* Ba1 Ga1 Pt2 Si1 [P4/nmm]: r2SCAN reflectance dip wavelength 410 nm, reflectance at the dip 31 %